Computed values

CoGeF4 [C2/c, monoclinic] / PBE0 (remark: another spin order may be lower) / net moment per formula unit: 3.0 μB
Mn2V3O8 [C2/m, monoclinic] / r2SCAN+U / net moment per formula unit: 0.00 μB
rock-salt CaS [Fm-3m] / r2SCAN+rVV10 / net moment per formula unit: 0.00 μB
CaB2C16 [Cmmm] / DFT-r2SCAN / net moment per formula unit: 0.00 μB